DFT results

Compound; Symmetry; Theory; Remark; Result
CoAsP; P2₁/c; DFT-r2SCAN; -; "cell volume 169.1 Å³; number of formula units Z 4"
In3AlGa2S3Se3; Cm; PBE+D3(BJ); -; unit cell volume (Z = 4) 1210 Å³
zinc-blende mercury selenide; -; CHGNet 0.3.0 (machine-learned potential); -; cell volume (8 atoms) 247.2 Å³
AlGa₂AsSb₂; P3m1; DFT-r2SCAN; -; "conventional cell volume 162.3 Å³; number of formula units Z 1"
Ag₄Si; Im3̄m; AM05; -; cell volume V (10 atoms) 195.0 Å³
BiZnBaAs; I4/mmm; r2SCAN+rVV10; -; "cell volume 449.4 Å³; number of atoms in the cell 16"
AlRu₂Sc₃; P4/mmm; r2SCAN+SOC; -; "unit-cell volume (6 atoms) 104.5 Å³; volume per atom 17.41 Å³"
PbSnSi₄Ge₆; Pm; DFT-r2SCAN; -; "unit-cell volume 287.1 Å³; number of atoms in the cell 12"
β-sodium disulfide; -; BLYP; -; "unit cell volume 189.8 Å³; number of atoms in the cell 8"
GeSi₂N₄; Cc; DFT-PBE; -; cell volume (Z = 4) 290.1 Å³
AlPdF₆; C2/m; vdW-DF-cx; -; "unit cell volume 193.7 Å³; number of formula units Z 2; volume per atom 12.11 Å³"
BiCdAsO₅; P1̄; DFT-PBEsol; -; "unit cell volume 231.6 Å³; number of atoms in the cell 16"
rock-salt potassium fluoride; -; PET-MAD-S 1.6+D3(BJ) (machine-learned potential); -; "unit-cell volume (Z = 4) 147.8 Å³; volume per atom 18.48 Å³"
Al₆Tc; Cmcm; DFT-r2SCAN; -; "cell volume V 444.9 Å³; number of formula units Z 4"
Li2PtSb; F-43m; MACE-MPA-0 (machine-learned potential); -; cell volume V (Z = 4) 253.8 Å³
zinc-blende lead telluride; -; revPBE+D3(BJ); -; "unit cell volume 378.4 Å³; number of atoms in the cell 8"
SnH₃BCl₅NSi; P2₁/m; r2SCAN+D3(BJ); -; "cell volume 509.6 Å³; number of formula units Z 2; volume per atom 21.23 Å³"
chromium(III) chloride; R3̄c; MACE-MPA-0 (machine-learned potential); -; volume of the conventional unit cell (hexagonal axes, 24 atoms) 499.0 Å³
Mo₂WTa; Cmm2; PET-OMAD-S (machine-learned potential); -; "volume of the conventional unit cell 127.5 Å³; number of formula units Z 2"
Pd₅Lu₂B₄; Fmmm; r2SCAN+SOC; -; "unit cell volume 591.3 Å³; number of formula units Z 4"
GaAl2AsSb2; I-4m2; PET-OMAD-S+D3(BJ) (machine-learned potential); -; "unit cell volume 310.6 Å³; number of atoms in the cell 12"
InSi24As8; P-3m1; DFT-r2SCAN; -; "cell volume V (33 atoms) 763.0 Å³; volume per atom 23.12 Å³"
GaZnLa; Imm2; PET-OMat-S (machine-learned potential); -; "unit-cell volume 274.1 Å³; number of formula units Z 4"
calcium stannate; Pnma; DFT-r2SCAN; -; "unit cell volume 247.6 Å³; number of formula units Z 4"
Sn₂Si₃; C2/m; DFT-r2SCAN; -; "conventional cell volume (20 atoms) 506.3 Å³; volume per atom 25.31 Å³"
AlPd₆Sb; P4/mmm; PET-OMAD-S (machine-learned potential); -; "unit cell volume 120.1 Å³; number of atoms in the cell 8"
ε-indium monoselenide; -; HSE06+D3; -; unit cell volume (Z = 4) 240.5 Å³
HgZnAsBr; R3m; MACE-MPA-0 (machine-learned potential); -; "conventional cell volume (hexagonal axes) 368.4 Å³; number of formula units Z 3"
Pt₂MnTa; I4/mmm; BEEF-vdW; -; volume of the unit cell (Z = 2) 123.7 Å³
NiAs-type PtSb; P6₃/mmc; SevenNet-0 (machine-learned potential); -; "unit-cell volume (4 atoms) 85.27 Å³; volume per atom 21.32 Å³"
AgNaRbSeCl; Cmc2₁; optB86b-vdW; -; unit cell volume (20 atoms) 551.6 Å³
FeAgK₂F₆; Fm3̄m; DFT-PBE; not the ground state; "volume of the conventional unit cell 660.9 Å³; number of formula units Z 4"